Calculated properties

## Ag3TeS3Cl [R3m]
r2SCAN+rVV10 shifted to the HSE06 gap results
refractive index at 589 nm (across c): 2.84
refractive index at 589 nm (along c): 2.55

## C16H18CdN12O2S2 [P-1]
r2SCAN+rVV10 shifted to the HSE06 gap results
refractive index at 589 nm (at 24° from a): 1.70
refractive index at 589 nm (at 9° from b): 1.90
refractive index at 589 nm (at 38° from c): 1.97